Computed values

Compound & Symmetry & Method & Colour CIELAB (L*) & Colour CIELAB (a*) & Colour CIELAB (b*) & Colour CIELAB (C*) \\
\hline
NiPd$_{2}$Sb$_{2}$ & Ibam & DFT-r2SCAN & 81 & 2 & 1 & 2 \\